DFT results

r2SCAN predicts that the (11-22) facet of U3TiGe5 (P63/mcm) has a surface energy per unit area of 1.4 J m-2.
r2SCAN+D3(BJ) gives the (11-20) facet of MgSc4C2S (P-6m2) (film thickness 8.4 Å) a surface energy per unit area of 1.8 J m-2.
r2SCAN gives the (3 1 -1) facet of MgGa2F6 (C2/c) (outermost layer half a layer of F, subsurface F, half a layer of F and F) a surface energy per unit area of 0.4 J m-2.
r2SCAN gives the (0001) facet of RbCr3O8 (P-3) (remark: may be polar) a surface energy per unit area of 0.7 J m-2.